Simulation summary

When TiV2Ga2 (P4/mbm) is calculated with DFT-r2SCAN, the number of electrons in occupied 4p states per Ga atom is 2.5 and the mean energy of the filled gallium 4p states measured from the Fermi level is -2.92 eV.
When Tl2BiInI6 (R3) is calculated with r2SCAN+rVV10, the number of electrons in occupied 5s states per In atom is 1.9, the band center ε_5s − E_VBM of occupied In states is -3.37 eV, the number of electrons in occupied 5p states per In atom is 1.1, the number of electrons in occupied 5p states per I atom is 5.2 and the band center ε_5p − E_VBM of occupied I states is -2.60 eV.
When Ag6GaAl5 (C2/m) is calculated with DFT-r2SCAN, the number of electrons in occupied 4d states per Ag atom is 9.8, the mean energy of the filled silver 4d states measured from the Fermi level is -5.68 eV, the number of electrons in occupied 4s states per Ga atom is 1.3, the mean energy of the filled gallium 4s states measured from the Fermi level is -6.22 eV, the number of electrons in occupied 4p states per Ga atom is 2.4 and the mean energy of the filled gallium 4p states measured from the Fermi level is -3.95 eV.
We ran DFT-r2SCAN on Sr2Au5Ga3 (Ibam) and found that its number of electrons in occupied 5d states per Au atom is 9.7, its mean energy of the filled gold 5d states measured from the Fermi level is -4.88 eV, its number of electrons in occupied 4s states per Ga atom is 1.5, its mean energy of the filled gallium 4s states measured from the Fermi level is -6.49 eV, its number of electrons in occupied 4p states per Ga atom is 2.6 and its mean energy of the filled gallium 4p states measured from the Fermi level is -3.20 eV.
When CrMnRhSi (F-43m) is calculated with DFT-r2SCAN, the number of electrons in occupied 3p states per Si atom is 3.0 and the mean energy of the filled silicon 3p states measured from the Fermi level is -5.01 eV.
We ran DFT-r2SCAN on K2Th(AsO4)2 (P21/c) and found that its number of electrons in occupied 4s states per As atom is 0.5, its band center ε_4s − E_VBM of occupied As states is -7.43 eV, its number of electrons in occupied 4p states per As atom is 1.2, its band center ε_4p − E_VBM of occupied As states is -4.02 eV, its number of electrons in occupied 2p states per O atom is 4.9 and its band center ε_2p − E_VBM of occupied O states is -1.68 eV.
When CaAgAuZn2 (Imm2) is calculated with DFT-r2SCAN, the number of electrons in occupied 4d states per Ag atom is 9.9, the mean energy of the filled silver 4d states measured from the Fermi level is -5.09 eV, the number of electrons in occupied 5d states per Au atom is 9.8, the mean energy of the filled gold 5d states measured from the Fermi level is -4.89 eV, the number of electrons in occupied 3d states per Zn atom is 10 and the mean energy of the filled zinc 3d states measured from the Fermi level is -7.57 eV.
When Hf2Ta4Al3C3 (C2/c) is calculated with DFT-r2SCAN, the number of electrons in occupied 2p states per C atom is 3.2 and the mean energy of the filled carbon 2p states measured from the Fermi level is -4.70 eV.
We ran r2SCAN+rVV10 on Ba6BiAs2Br3 (C2/m) and found that its number of electrons in occupied 5p states per Ba atom is 6.0, its band center ε_5p − E_VBM of occupied Ba states is -13.51 eV, its number of electrons in occupied 6s states per Bi atom is 1.8, its band center ε_6s − E_VBM of occupied Bi states is -9.15 eV, its number of electrons in occupied 6p states per Bi atom is 5.0 and its band center ε_6p − E_VBM of occupied Bi states is -0.65 eV.
We ran DFT-r2SCAN on Y3CuAu2Cd2In (Amm2) and found that its number of electrons in occupied 4d states per Y atom is 2.2, its mean energy of the filled yttrium 4d states measured from the Fermi level is -2.26 eV, its number of electrons in occupied 3d states per Cu atom is 9.8, its mean energy of the filled copper 3d states measured from the Fermi level is -3.09 eV, its number of electrons in occupied 5d states per Au atom is 9.6 and its mean energy of the filled gold 5d states measured from the Fermi level is -5.15 eV.
When CuAu8In2 (Immm) is calculated with DFT-r2SCAN, the number of electrons in occupied 5p states per In atom is 2.3 and the mean energy of the filled indium 5p states measured from the Fermi level is -3.99 eV.
When gadolinium barium copper oxide (Pmmm) is calculated with DFT-r2SCAN, the number of electrons in occupied 5p states per Ba atom is 5.9, the mean energy of the filled barium 5p states measured from the Fermi level is -10.87 eV, the number of electrons in occupied 5d states per Gd atom is 1.2, the mean energy of the filled gadolinium 5d states measured from the Fermi level is -3.58 eV, the number of electrons in occupied 4f states per Gd atom is 7.1 and the mean energy of the filled gadolinium 4f states measured from the Fermi level is -3.07 eV.
We ran r2SCAN+rVV10 on Cs2Sr2USe6 (C2/m) and found that its number of electrons in occupied 5p states per Cs atom is 6.0, its band center ε_5p − E_VBM of occupied Cs states is -7.93 eV, its number of electrons in occupied 6d states per U atom is 2.9, its number of electrons in occupied 5f states per U atom is 2.8, its band center ε_5f − E_VBM of occupied U states is -0.85 eV and its number of electrons in occupied 4p states per Se atom is 4.8.
We ran DFT-r2SCAN on EuSeO3 (Pnma) and found that its number of electrons in occupied 5d states per Eu atom is 0.8, its band center ε_5d − E_VBM of occupied Eu states is -6.59 eV, its number of electrons in occupied 4f states per Eu atom is 6.9, its band center ε_4f − E_VBM of occupied Eu states is -0.18 eV, its number of electrons in occupied 4p states per Se atom is 2.1 and its band center ε_4p − E_VBM of occupied Se states is -8.49 eV.
When KAuBr2 (R-3m) is calculated with r2SCAN+rVV10, the number of electrons in occupied 3p states per K atom is 6.0, the band center ε_3p − E_VBM of occupied K states is -12.26 eV, the number of electrons in occupied 5d states per Au atom is 9.7, the band center ε_5d − E_VBM of occupied Au states is -1.38 eV, the number of electrons in occupied 4p states per Br atom is 5.6 and the band center ε_4p − E_VBM of occupied Br states is -1.80 eV.
When bismuth orthoborate (R-3c) is calculated with DFT-r2SCAN, the number of electrons in occupied 6s states per Bi atom is 1.9, the band center ε_6s − E_VBM of occupied Bi states is -8.88 eV, the number of electrons in occupied 6p states per Bi atom is 1.2, the band center ε_6p − E_VBM of occupied Bi states is -5.12 eV, the number of electrons in occupied 2p states per B atom is 1.0 and the band center ε_2p − E_VBM of occupied B states is -5.47 eV.